First-principles data

Formula  Space group  Method  Result
Mn2MoO6  #162  r²SCAN+rVV10  unit cell volume 88.05 Å³; number of atoms in the cell 9
Mo2W3Si10  #69  MACE-MPA-0 (machine-learned potential)  cell volume V 811.6 Å³; number of formula units Z 4; volume per atom 13.53 Å³
SrCu2Sn2  C2/m  SG4  conventional cell volume 217.9 Å³; number of atoms in the cell 10; volume per atom 21.79 Å³
Al4PtGd2Si2  #139  PET-OMat-S (machine-learned potential)  cell volume (18 atoms) 347.3 Å³
SrBa3I4F4  #99  r2SCAN  cell volume V 345.8 Å³; number of formula units Z 1
AlGa4In2AsSb6  #8  r2SCAN  unit cell volume (28 atoms) 829.8 Å³
Li3Sb2P3O12  #14  r2SCAN  cell volume V (Z = 4) 1031 Å³
Ba3Li4As4  #71  PBE  conventional cell volume (22 atoms) 538.1 Å³; volume per atom 24.46 Å³
SrCaBeP2  Cmc21  PET-MAD-S 1.6 (machine-learned potential)  unit cell volume 436.3 Å³; number of atoms in the cell 20; volume per atom 21.82 Å³
Al5Ga2N7  #160  PET-OMat-S+D3(BJ) (machine-learned potential)  conventional cell volume (hexagonal axes) 451.0 Å³; number of atoms in the cell 42
Ag3O  P-3m1  r2SCAN  unit cell volume 59.72 Å³; number of formula units Z 1
Y2O2Te  #139  r2SCAN  unit-cell volume (Z = 2) 192.1 Å³
TlGaAg2O4  #164  PBEsol  unit cell volume 110.7 Å³; number of atoms in the cell 8
IrW7  #12  HISS  conventional cell volume (Z = 2) 248.0 Å³
Pb4Si3C  #156  HSE12  volume of the unit cell 211.8 Å³; number of atoms in the cell 8; volume per atom 26.47 Å³
YCuP2S6  P-31c  rev-vdW-DF2  conventional cell volume (20 atoms) 425.4 Å³
Li2BeC2O6  #5  PBE0  volume of the unit cell (Z = 2) 208.3 Å³; volume per atom 9.470 Å³
WO  P-3m1  r2SCAN  volume of the unit cell (4 atoms) 52.24 Å³; volume per atom 13.06 Å³
TaLaPbSrO6  #8  HSE06  conventional cell volume 306.8 Å³; number of atoms in the cell 20; volume per atom 15.34 Å³
GeSiN2O  Cc  MACE-MPA-0 (machine-learned potential)  cell volume V 264.5 Å³; number of atoms in the cell 20
PdPtNi2  #47  SevenNet-0 (machine-learned potential)  volume of the unit cell 53.36 Å³; number of formula units Z 1; volume per atom 13.34 Å³
HfAu2SSe2  #12  PBEsol  cell volume V (24 atoms) 532.4 Å³
CsCdBi  P4/nmm  LDA  unit cell volume 212.4 Å³; number of formula units Z 2
t-ZrO2  -  PBEsol  unit-cell volume 66.96 Å³; number of atoms in the cell 6
Ti3Se  #167  mBEEF  conventional cell volume (hexagonal axes) 443.0 Å³; number of formula units Z 6
wolframite-type MoMgO4  -  WC  conventional cell volume (Z = 2) 131.5 Å³
Pt2B  #194  revPBE  conventional cell volume 79.02 Å³; number of formula units Z 2
Ge3Si3N8  #159  MACE-MPA-0 (machine-learned potential)  volume of the conventional unit cell 324.7 Å³; number of atoms in the cell 28; volume per atom 11.60 Å³
TiCaO3  #160  r2SCAN  unit-cell volume (hexagonal axes, 15 atoms) 173.6 Å³; volume per atom 11.57 Å³
AuBO2  #69  r2SCAN  volume of the unit cell 446.5 Å³; number of atoms in the cell 32
Ni15ZrSb4  #13  r2SCAN  unit-cell volume 504.0 Å³; number of atoms in the cell 40
SnRh  #194  r2SCAN  cell volume (4 atoms) 76.00 Å³